According to r²SCAN, Mn$_3$Ir in P4/mmm has a mean Bader charge (Mn) of 0.42 e and a mean Bader charge (Ir) of -1.27 e.

According to HSE06 + SOC, conduction-band electrons in TeO$_2$ in C2/c has a Seebeck coefficient at 300 K (doping 1e+18 per cm³) of -480 μV/K, a Seebeck coefficient at 300 K (doping 1e+19 per cm³) of -284 μV/K, a Seebeck coefficient at 300 K (doping 1e+20 per cm³) of -117 μV/K and a Seebeck coefficient at 300 K (doping 1e+21 per cm³) of -38 μV/K.

According to r2SCAN with HSE06 band edges, a missing S atom (VS) in Li$_2$SrGeS$_4$ in I$\bar{4}$2m (remark: further charges may be stable) has a transition level above valence band (+2/+1) of 0.90 eV, a transition level below conduction band (+2/+1) of 2.34 eV, a transition level above valence band (+1/0) of 1.11 eV and a transition level below conduction band (+1/0) of 2.13 eV.

At the r2SCAN+rVV10 level, TiSi$_2$(010) [Cmcm] on a SiO$_2$(001) [P4$_1$2$_1$2] substrate shows a shortest distance across of 1.90 Å and an interface dipole of -1.75 eV.